First-principles data

Task: estimate the r²SCAN+U result for GaWMoO$_6$ (space group Pc, monoclinic).
Answer: theoretical minimum direct energy gap 1.40 eV and theoretical band gap with SOC 1.31 eV

Task: estimate the BEEF-vdW result for orthorhombic dicalcium germanide.
Answer: theoretical minimum direct energy gap 0.40 eV

Q: What does HSE06 give for Cs$_3$NaU$_2$S$_6$ (space group C2/m, monoclinic)?
A: The theoretical minimum direct energy gap is 2.39 eV.

Task: estimate the HSE06 result for C$_9$H$_9$CrNO$_7$ (space group Cc, monoclinic).
Answer: theoretical minimum direct energy gap 3.81 eV and theoretical band gap with SOC 3.80 eV

Task: estimate the HSE06 result for SrSn$_2$F$_6$ (space group C2/c, monoclinic).
Answer: theoretical minimum direct energy gap 4.61 eV, theoretical band gap with SOC 4.48 eV and theoretical E$_g$^dir (with SOC) 4.59 eV

Q: What does HSE06 give for MgFeTi$_4$O$_{10}$ (space group Amm2, orthorhombic)?
A: The theoretical minimum direct energy gap is 1.98 eV.

Q: What does HSE06 give for MgAl$_2$Te$_4$ (space group Pmm2, orthorhombic)?
A: The theoretical minimum direct energy gap is 1.43 eV.

Q: What does HSE06 give for Na$_4$Zr$_5$O$_{12}$ (space group P-3m1, trigonal)?
A: The theoretical minimum direct energy gap is 4.00 eV and the theoretical band gap with SOC is 4.00 eV.